Computed values

Within r²SCAN+rVV10, glassy (Sn<sub>0.77</sub>Ge<sub>0.23</sub>)O<sub>2</sub> (remark: a learned potential made the glass) is found to have a harmonic heat capacity (100 K) of 0.164 J/(g K), a harmonic heat capacity (150 K) of 0.245 J/(g K), a harmonic heat capacity (200 K) of 0.309 J/(g K), a harmonic heat capacity (250 K) of 0.359 J/(g K), a harmonic heat capacity (300 K) of 0.395 J/(g K) and a harmonic heat capacity (400 K) of 0.444 J/(g K).

Within r²SCAN+rVV10, glassy (Ta<sub>0.92</sub>Nb<sub>0.08</sub>)<sub>2</sub>O<sub>5</sub> (remark: a learned potential made the glass) is found to have a harmonic heat capacity (100 K) of 0.131 J/(g K), a harmonic heat capacity (150 K) of 0.191 J/(g K), a harmonic heat capacity (200 K) of 0.238 J/(g K), a harmonic heat capacity (250 K) of 0.273 J/(g K), a harmonic heat capacity (300 K) of 0.300 J/(g K) and a harmonic heat capacity (400 K) of 0.336 J/(g K).

Within r²SCAN+rVV10, glassy (Hf<sub>0.71</sub>Ti<sub>0.29</sub>)O<sub>2</sub> (remark: a learned potential made the glass) is found to have a harmonic heat capacity (100 K) of 0.130 J/(g K), a harmonic heat capacity (150 K) of 0.198 J/(g K), a harmonic heat capacity (200 K) of 0.252 J/(g K), a harmonic heat capacity (250 K) of 0.293 J/(g K), a harmonic heat capacity (300 K) of 0.323 J/(g K) and a harmonic heat capacity (400 K) of 0.362 J/(g K).

Within r²SCAN+rVV10, amorphous Zr62Ba38 oxide (remark: a learned potential made the glass) is found to have a harmonic heat capacity (500 K) of 0.444 J/(g K) and a harmonic heat capacity (600 K) of 0.456 J/(g K).

Within r²SCAN+rVV10, amorphous La51Nb49 oxide (remark: a learned potential made the glass) is found to have a harmonic heat capacity (500 K) of 0.454 J/(g K) and a harmonic heat capacity (600 K) of 0.468 J/(g K).

glassy Te<sub>25</sub>O<sub>62.5</sub>Li<sub>9.4</sub>Nb<sub>3.1</sub> was studied in r²SCAN+rVV10 (remark: a learned potential made the glass), where its harmonic heat capacity (100 K) equals 0.199 J/(g K), its harmonic heat capacity (150 K) equals 0.282 J/(g K), its harmonic heat capacity (200 K) equals 0.344 J/(g K), its harmonic heat capacity (250 K) equals 0.390 J/(g K), its harmonic heat capacity (300 K) equals 0.424 J/(g K) and its harmonic heat capacity (400 K) equals 0.468 J/(g K).

glassy germanium-selenium-sulfur (28 at.% Ge, 39 at.% Se and 33 at.% S) was studied in r²SCAN+rVV10 (remark: a learned potential made the glass), where its harmonic heat capacity (100 K) equals 0.237 J/(g K), its harmonic heat capacity (150 K) equals 0.298 J/(g K), its harmonic heat capacity (200 K) equals 0.334 J/(g K), its harmonic heat capacity (250 K) equals 0.355 J/(g K), its harmonic heat capacity (300 K) equals 0.369 J/(g K) and its harmonic heat capacity (400 K) equals 0.383 J/(g K).

Within r²SCAN+rVV10, glassy (Hf<sub>0.77</sub>Ti<sub>0.12</sub>Si<sub>0.11</sub>)O<sub>2</sub> (remark: a learned potential made the glass) is found to have a harmonic heat capacity (500 K) of 0.368 J/(g K) and a harmonic heat capacity (600 K) of 0.382 J/(g K).